| crystal | symmetry | theory | unit cell volume [Å³] | number of formula units Z | volume per atom [Å³] |
|---|---|---|---|---|---|
| Ag2 Yb1 | Fd-3m, cubic | PET-OMat-S (machine-learned potential) | 502.2 | 8 | 20.92 |